AgCr5O8 (Pmna) by PBE+U (remark: another spin order may be lower) -> total magnetic moment 14.99 μB/formula unit
K2SeS4 (C2) by HSE06+D3 -> total magnetic moment 0.00 μB/formula unit